Simulation summary

[r2SCAN] Rh2IrPtAl4 [P4/mmm]: net magnetic moment = 0.00 μB per formula unit
[r2SCAN] VMnSi4 [P4/mmm]: total spin moment = 0.00 μB/formula unit
[HSE06] Mg3SeS2 [P-3m1]: magnetic moment = 0.00 μB per formula unit
[PBE] LiB7 [Cmmm]: net moment = 0.00 μB/formula unit
[r2SCAN] Sr7Mn2O10 [R-3m]: net moment per formula unit = 0.00 μB
[r2SCAN] NiAl2O4 [Fd-3m]: magnetic moment = 0.00 μB per formula unit
[r²SCAN+D3] monoclinic Ga2Se3: magnetic moment = 0.00 μB/formula unit
[PBEsol+SOC] Ba2SrRuO6 [R-3] (remark: not the ground state): net moment = 1.96 μB per formula unit
[r2SCAN] Hf4NiZn3 [P4/mmm]: total spin moment = 0.00 μB per formula unit
[r2SCAN] TaNi4Pb [P4/nmm]: magnetic moment = 0.00 μB/formula unit
[vdW-DF2] VPtTe4 [C2/m]: total magnetic moment per formula unit = 1.56 μB
[PBE] VMn4Si2 [P4_2nm]: magnetic moment = 0.00 μB/formula unit
[LDA] MnSnCl6 [R3] (remark: another spin order may be lower): magnetic moment = 4.99 μB/formula unit
[r2SCAN] MgV3N4 [P6_3/mmc] (remark: the magnetic order is undecided): total magnetic moment per formula unit = 0.33 μB
[PBE] Zr3Cu4Ge2 [P-62m]: total spin moment = 0.00 μB per formula unit
[r²SCAN+U+rVV10] CsCrBr3 [I4/mcm]: magnetic moment = 4.0 μB per formula unit